B2Fe8YZr (P6/mmm)
functional: DFT (r2SCAN)
width of hyperbolic range: 0.00 eV
mean interband ε2 from 800 to 2500 nm: 42

CaNiGeN (P4/nmm)
functional: DFT (r2SCAN)
width of hyperbolic range: 0.00 eV
mean interband ε2 from 800 to 2500 nm: 6.8

Al9Ca3Pd2 (Immm)
functional: DFT (r2SCAN)
width of hyperbolic range: 0.00 eV
mean interband ε2 from 800 to 2500 nm: 37

GaMgPd2 (Cmcm)
functional: DFT (r2SCAN)
width of hyperbolic range: 0.00 eV
mean interband ε2 from 800 to 2500 nm: 15

Mo5W4Zr (P4/mmm)
functional: DFT (r2SCAN)
width of hyperbolic range: 0.00 eV
mean interband ε2 from 800 to 2500 nm: 52

Ca2Au5Zn4 (Immm)
functional: DFT (r2SCAN)
width of hyperbolic range: 0.00 eV
mean interband ε2 from 800 to 2500 nm: 45

Ca4ScNb3N8 (R-3m)
functional: DFT (r2SCAN)
width of hyperbolic range: 0.00 eV
mean interband ε2 from 800 to 2500 nm: 3.1

Cu4Sr2Zn5 (C2/m)
functional: DFT (r2SCAN)
width of hyperbolic range: 0.00 eV
mean interband ε2 from 800 to 2500 nm: 52

ClLa4P3 (Cmmm)
functional: r²SCAN+rVV10
width of hyperbolic range: 0.00 eV
mean interband ε2 from 800 to 2500 nm: 5.6

AsLa5S5 (C2/m)
functional: r²SCAN+rVV10
width of hyperbolic range: 0.00 eV
mean interband ε2 from 800 to 2500 nm: 2.9

FeNi6Zn2 (P-62m)
functional: DFT (r2SCAN)
width of hyperbolic range: 0.00 eV
mean interband ε2 from 800 to 2500 nm: 41

Ag3Sn4 (C2/m)
functional: DFT (r2SCAN)
width of hyperbolic range: 0.00 eV
mean interband ε2 from 800 to 2500 nm: 65

La4Mg2Y (R-3m)
functional: DFT (r2SCAN)
width of hyperbolic range: 0.00 eV
mean interband ε2 from 800 to 2500 nm: 46

In2Pd4Sr (I4/mcm)
functional: DFT (r2SCAN)
width of hyperbolic range: 0.00 eV
mean interband ε2 from 800 to 2500 nm: 26

Ni2Sr5Zn5 (C2/m)
functional: DFT (r2SCAN)
width of hyperbolic range: 0.00 eV
mean interband ε2 from 800 to 2500 nm: 36

Al5InY6 (Immm)
functional: DFT (r2SCAN)
width of hyperbolic range: 0.00 eV
mean interband ε2 from 800 to 2500 nm: 22

C14 LuMg2 (P63/mmc)
functional: DFT (r2SCAN)
width of hyperbolic range: 0.00 eV
mean interband ε2 from 800 to 2500 nm: 43

Au2Ga2Sr (I4/mmm)
functional: DFT (r2SCAN)
width of hyperbolic range: 0.00 eV
mean interband ε2 from 800 to 2500 nm: 29

NiAuGe2 (P-3m1)
functional: DFT (r2SCAN)
width of hyperbolic range: 0.00 eV
mean interband ε2 from 800 to 2500 nm: 40

AuGa2Zn (P21/m)
functional: DFT (r2SCAN)
width of hyperbolic range: 0.00 eV
mean interband ε2 from 800 to 2500 nm: 49

AsAu3Ca2 (Fmmm)
functional: DFT (r2SCAN)
width of hyperbolic range: 0.16 eV
mean interband ε2 from 800 to 2500 nm: 22

Ag4Mg2ScY (R-3m)
functional: DFT (r2SCAN)
width of hyperbolic range: 0.00 eV
mean interband ε2 from 800 to 2500 nm: 26

YFe2GeSi (I4mm)
functional: DFT (r2SCAN)
width of hyperbolic range: 0.00 eV
mean interband ε2 from 800 to 2500 nm: 27

Ca2IrRuSi2 (P-4m2)
functional: DFT (r2SCAN)
width of hyperbolic range: 0.02 eV
mean interband ε2 from 800 to 2500 nm: 16